Calculated properties

r2SCAN meta-GGA predicts that Pt2Mo-type VNi2 (Immm) has a TCR at room temperature of 0.38 % per K, a resistivity ρ at T = 77 K of 1.6 micro-ohm cm, a lowest 8 nm nanowire resistivity among the three axes at room temperature of 13 micro-ohm cm, a current-weighted electron mean free path at room temperature of 5.7 nm, a Drude scattering time τ at room temperature of 12 fs and an electronic part of the thermal conductivity at room temperature derived from the electrical resistivity via the W–F law of 51 W/(m K).